Computed values

At the EAM (force field) level, rhombohedral WCu₄ in R3̄m shows a unit cell volume (hexagonal axes, Z = 3) of 204.1 Å³.

According to DFT (PBEsol), hexagonal Sc₂TiB₆ in P6/mmm has a unit cell volume (Z = 1) of 83.74 Å³.

According to r2SCAN meta-GGA, Hf6MoAl in I4/mmm has a unit cell volume of 326.0 Å³ and a number of formula units Z of 2.

According to r2SCAN meta-GGA, orthorhombic UWB₄ in Cmmm (remark: doubtful) has a unit cell volume of 254.1 Å³, a number of atoms in the cell of 24 and a volume per atom of 10.59 Å³.

At the r2SCAN meta-GGA level, monoclinic AlHfVO₆ in P2₁/m shows a unit cell volume (18 atoms) of 216.0 Å³ and a volume per atom of 12.00 Å³.

At the optB88-vdW level, tetragonal W₄PI in P4mm shows a unit cell volume of 112.1 Å³ and a number of formula units Z of 1.

According to r2SCAN meta-GGA, monoclinic ReFe₁₅P₆₄ in C2 has a unit cell volume (160 atoms) of 2275 Å³.

According to r2SCAN meta-GGA, rhombohedral Lu₂SiI₂ in R3̄m has a unit cell volume (hexagonal axes) of 476.7 Å³, a number of atoms in the cell of 15 and a volume per atom of 31.78 Å³.

According to r2SCAN meta-GGA, ZrNi2Cu in I4/mmm has a unit cell volume (8 atoms) of 106.2 Å³ and a volume per atom of 13.28 Å³.

According to DFT (PBE), monoclinic ZrTiGeSi₃ in C2 has a unit cell volume of 191.3 Å³ and a number of atoms in the cell of 12.

According to rev-vdW-DF2, orthorhombic NbNBr in Pmn2₁ has a unit cell volume (6 atoms) of 128.7 Å³ and a volume per atom of 21.45 Å³.

According to HSE06 hybrid DFT, orthorhombic Ti₃WCo₂Ge₃ in Amm2 has a unit cell volume (18 atoms) of 253.3 Å³.